LaPtBiO6 in P312 by r2SCAN meta-GGA => volume 14.6 A^3/atom
K3Al2P3 in P21/m, monoclinic by r²SCAN+rVV10 => volume 25.2 A^3/atom
Sc3Pt12Al in P4/mmm by r2SCAN meta-GGA => volume 15.5 A^3/atom
Sn3GeSe4 in P2/c by MACE-MPA-0 (machine-learned potential) => volume 26.4 A^3/atom
Co2NiSn in P4/mmm, tetragonal by HSE06 hybrid DFT => volume 13.5 A^3/atom
Ba2SrNbO6 in C2/m, monoclinic by r2SCAN meta-GGA => volume 16.4 A^3/atom
Pr4N3Br in P63/mmc, hexagonal by r2SCAN meta-GGA => volume 20.1 A^3/atom
CaNi2Sn in P63/mmc, hexagonal by r2SCAN meta-GGA => volume 19.7 A^3/atom
Ta4Nb4Pt in I4/mmm, tetragonal by r2SCAN meta-GGA => volume 17.6 A^3/atom
LaSnSe in P4/nmm, tetragonal by PET-OMat-S (machine-learned potential) => volume 28.6 A^3/atom
InGaAl4P2As4 in C2/m, monoclinic by DFT (PBEsol) => volume 18.2 A^3/atom
Ga2Al2N3P in Cm, monoclinic, +1% strain applied along the [001] axis by r2SCAN meta-GGA => volume 13.1 A^3/atom